First-principles data

Calculations on Ge2NbTi2 [P4/mbm] with DFT-r2SCAN yield a Bader partial charge averaged over Ti sites of 1.22 e, a Bader partial charge averaged over Nb sites of 0.36 e and a Bader partial charge averaged over Ge sites of -1.40 e.
With DFT-r2SCAN, we obtain for Se4Tc2V [P1] a Bader partial charge averaged over V sites of 1.27 e, a Bader partial charge averaged over Tc sites of 0.54 e and a Bader partial charge averaged over Se sites of -0.59 e.
Calculations on AuIn2La8 [C2/m] with DFT-r2SCAN yield a Bader partial charge averaged over La sites of 0.70 e, a Bader partial charge averaged over Au sites of -2.12 e and a Bader partial charge averaged over In sites of -1.74 e.
Calculations on cubic BaO3Os with DFT-r2SCAN yield a Bader partial charge averaged over Ba sites of 1.59 e, a Bader partial charge averaged over Os sites of 1.98 e and a Bader partial charge averaged over O sites of -1.19 e.
Calculations on C4H4BrCu3N6 [P-1] with r2SCAN+rVV10 yield a Bader partial charge averaged over Cu sites of 0.62 e, a Bader partial charge averaged over C sites of 1.07 e, a Bader partial charge averaged over N sites of -1.00 e, a Bader partial charge averaged over H sites of 0.14 e and a Bader partial charge averaged over Br sites of -0.67 e.
Calculations on Br5LiNa2Pb [Cmc2_1] with r2SCAN+rVV10 yield a Bader partial charge averaged over Na sites of 0.89 e, a Bader partial charge averaged over Li sites of 0.89 e, a Bader partial charge averaged over Pb sites of 1.18 e and a Bader partial charge averaged over Br sites of -0.77 e.
With r2SCAN+rVV10, we obtain for C14H6Cl2CuN2O8 [P-1] a Bader partial charge averaged over Cu sites of 1.21 e, a Bader partial charge averaged over C sites of 0.32 e, a Bader partial charge averaged over O sites of -0.84 e, a Bader partial charge averaged over N sites of 0.38 e, a Bader partial charge averaged over H sites of 0.13 e and a Bader partial charge averaged over Cl sites of -0.22 e.
Calculations on CePd2Ga [Pnma] with DFT-r2SCAN yield a Bader partial charge averaged over Ce sites of 1.51 e, a Bader partial charge averaged over Pd sites of -0.82 e and a Bader partial charge averaged over Ga sites of 0.13 e.
With DFT-r2SCAN, we obtain for AuHLa [P4/nmm] a Bader partial charge averaged over La sites of 1.67 e, a Bader partial charge averaged over Au sites of -0.98 e and a Bader partial charge averaged over H sites of -0.70 e.
With DFT-r2SCAN, we obtain for CaTeO4 [P21/c] a Bader partial charge averaged over Ca sites of 1.64 e, a Bader partial charge averaged over Te sites of 3.43 e and a Bader partial charge averaged over O sites of -1.27 e.
With DFT-r2SCAN, we obtain for AuBaGa2Ge [P4mm] a Bader partial charge averaged over Ba sites of 1.27 e, a Bader partial charge averaged over Au sites of -1.03 e, a Bader partial charge averaged over Ga sites of -0.03 e and a Bader partial charge averaged over Ge sites of -0.18 e.
Calculations on Cl6HfSn [P-31c] with r2SCAN+rVV10 yield a Bader partial charge averaged over Hf sites of 2.48 e, a Bader partial charge averaged over Sn sites of 1.38 e and a Bader partial charge averaged over Cl sites of -0.64 e.